Within r²SCAN, Gd3AgSnS7 [P63] is found to have an EFG tensor eigenvalue Vzz for Ag of 12.5 ×10²¹ V/m², an EFG asymmetry parameter η at the Ag site of 0.00, an EFG tensor eigenvalue Vzz for Gd of -9.17 ×10²¹ V/m², an EFG asymmetry parameter η at the Gd site of 0.22, a magnitude of the Gd quadrupole coupling constant of 282 MHz and a highest pure quadrupole resonance frequency of gadolinium of 142 MHz.